Simulation summary

Formula & Space group & Theory & Remark & Result \\
\hline
RbCrVCl6 & P312 & DFT (PBEsol) & - & unit cell volume (9 atoms) 244.2 Å³; volume per atom 27.13 Å³ \\
monoclinic CuCo & Cm, no. 8 & EAM (force field) & - & unit cell volume (12 atoms) 137.6 Å³ \\
Cu24Al7Sn & Pm-3m & r2SCAN meta-GGA & - & unit cell volume 394.2 Å³; number of formula units Z 1 \\
hexagonal Ni$_4$YbCaGe$_2$ & P$\bar{6}$m2, no. 187 & r2SCAN meta-GGA & - & unit cell volume (Z = 1) 135.7 Å³ \\
cubic Cd$_{26}$KSe$_{26}$I & F$\bar{4}$3m, no. 216 & HSEsol & - & unit cell volume 6201 Å³; number of atoms in the cell 216; volume per atom 28.71 Å³ \\
BaCuBi & P-6m2 & r2SCAN meta-GGA & - & unit cell volume (3 atoms) 92.79 Å³; volume per atom 30.93 Å³ \\
tetragonal AlNaH$_4$ & - & HSE06 hybrid DFT & - & unit cell volume 274.1 Å³; number of formula units Z 4 \\
tetragonal Ag$_4$YLa$_3$O$_4$ & I4mm, no. 107 & r2SCAN meta-GGA & - & unit cell volume 493.0 Å³; number of atoms in the cell 24; volume per atom 20.54 Å³ \\
tetragonal MnN & I4/mmm, no. 139 & r2SCAN meta-GGA & - & unit cell volume (4 atoms) 36.71 Å³ \\
monoclinic ZrTlKF$_8$ & C2/c, no. 15 & HSE06 hybrid DFT & - & unit cell volume 583.0 Å³; number of atoms in the cell 44 \\
hexagonal PbBr$_2$ & P$\bar{6}$2m, no. 189 & HSEsol & - & unit cell volume 255.5 Å³; number of formula units Z 3 \\
orthorhombic InCo$_5$La$_{12}$ & Immm, no. 71 & r2SCAN meta-GGA & - & unit cell volume 1030 Å³; number of formula units Z 2 \\
tetragonal BeGeAs$_2$ & I$\bar{4}$2d, no. 122 & r2SCAN meta-GGA & - & unit cell volume (16 atoms) 317.1 Å³; volume per atom 19.82 Å³ \\
orthorhombic ordered In$_{0.5}$Al$_{0.5}$As$_{0.75}$Sb$_{0.25}$ & Amm2, no. 38 & PET-OMAD-S (machine-learned potential) & - & unit cell volume (16 atoms) 430.6 Å³ \\
orthorhombic GaCaSi & Pmmm, no. 47 & optPBE-vdW & - & unit cell volume 131.0 Å³; number of formula units Z 2 \\
B2 ScCu & Pm-3m & BLYP & - & unit cell volume (2 atoms) 35.74 Å³ \\
tetragonal TeSe$_2$ & P4$_1$2$_1$2, no. 92 & DFT (PBEsol) & - & unit cell volume (12 atoms) 352.2 Å³ \\
α-Al$_3$Y & - & r2SCAN+rVV10 & - & unit cell volume (Z = 2) 156.0 Å³; volume per atom 19.50 Å³ \\
Sc3NiZn2 & Cmmm & DFT (PBEsol) & - & unit cell volume 204.0 Å³; number of atoms in the cell 12 \\
rhombohedral WBa$_3$O$_6$ & R$\bar{3}$, no. 148 & r2SCAN meta-GGA & - & unit cell volume (hexagonal axes) 1110 Å³; number of atoms in the cell 60 \\
orthorhombic ordered W$_{0.5}$Mo$_{0.5}$ & Cmmm, no. 65 & DFT (PBEsol) & - & unit cell volume (4 atoms) 62.05 Å³ \\
cubic Ta$_4$BC$_3$ & Pm$\bar{3}$m, no. 221 & r2SCAN meta-GGA & - & unit cell volume (Z = 1) 90.56 Å³; volume per atom 11.32 Å³ \\
rutile-type ZrO$_2$ & - & HSE06 hybrid DFT & - & unit cell volume (Z = 2) 76.50 Å³ \\
Zr2TiZn & P4/mmm & PET-MAD-S 1.6 (machine-learned potential) & doubtful: it relaxed to a cell whose proportions differ from the given one's by over 8% & unit cell volume (Z = 1) 78.29 Å³ \\